Nb2 Ti1 in P21/m, spin-orbit: if heavy by anisotropic Eliashberg theory in r2SCAN → superconducting temperature by anisotropic Eliashberg theory in r2SCAN, with any correction for spin-orbit coupling 13.6 K
Ag3 Ca1 F6 in Cmmm by r²SCAN → distance to the next valence band of its spin 0.00 eV
Ca2 Pt2 Sc1 in C2/c by r²SCAN → nearest neighbours (Sc–Pt) 2.61 Å, nearest neighbours (Ca–Pt) 3.02 Å
RbTlI4 in Pnna by HSE06 → calculated least direct gap 2.35 eV, density 4.32 g/cm³, energy above competing phases -4 meV/atom
ordered HgSe0.75Te0.25 in R3m, +2% biaxial strain in (0001), no Poisson relaxation by OFR2 → energy relative to the unstrained cell 7.675 meV/atom, mean in-plane stress, positive in tension 1.990 GPa
Cr1 Nb1 Zr1 in Imma by r²SCAN → mean Bader charge (Zr) 1.16 e, mean Bader charge (Nb) -0.58 e, mean Bader charge (Cr) -0.58 e
Ag1 Cu3 Mg1 Sc1 in R3m by PBEsol → lowest optical phonon at the zone centre (negative if imaginary) 80.97 cm⁻¹
I6 Na2 Ru1 in R-3 by r2SCAN+rVV10 → shear modulus (Hill average) 7.38 GPa, Young's modulus (Hill average) 18.96 GPa, elastic constant C11 27.58 GPa, elastic constant C12 12.31 GPa, elastic constant C13 8.52 GPa, elastic constant C33 20.81 GPa
Al1 Cu1 Hf1 Pd1 in F-43m by r²SCAN → mean Bader charge (Hf) 1.63 e, mean Bader charge (Pd) -1.88 e, mean Bader charge (Cu) -0.86 e, mean Bader charge (Al) 1.11 e
Cu1 Ga1 Pt2 Y1 in I-4m2 by r²SCAN → states at the Fermi level per eV per atom of its element (Y 4d) 0.49, states at the Fermi level per eV per atom of its element (Pt 5d) 0.20, states at the Fermi level per eV per atom of its element (Cu 3d) 0.13, states at the Fermi level per eV per atom of its element (Ga 4s) 0.086, states at the Fermi level per eV per atom of its element (Ga 4p) 0.43
Ge1 Ti1 V1 in I4/mmm by r²SCAN → width of hyperbolic range 0.00 eV, mean interband ε2 from 800 to 2500 nm 37
B2 Ca1 H13 N3 in P21/c by r2SCAN+rVV10 → electron mass within layers 1.9 m_e, electron density of states mass 2.7 m_e, effective density of conduction states at 300 K 1.1e+20 per cm³, distance to the next conduction band 0.00 eV, hole mass 2.6 m_e, hole mass within layers 3.0 m_e
BaCO3 (barium carbonate) in Pmmn, lithium interstitial, at the defect's most favorable μ limit by r2SCAN with HSE06 band edges (remark: further charges may be stable) → formation energy with Fermi level at valence band top (charge +1) -1.72 eV, formation energy with Fermi level at valence band top (charge 0) 3.02 eV
In2CrAlO6 in R3 by r²SCAN → electron effective mass 0.34 electron masses
Ca1 Cu2 O3 in Pmmn, neutral copper vacancy, μ_Cu at the Cu-rich limit by r²SCAN → unrelaxed formation energy 3.35 eV, change of net moment 1 μB
Cr7 Mo1 in R-3m by r²SCAN → mean Bader basin volume (Mo) 16.9 Å³, mean Bader basin volume (Cr) 12.8 Å³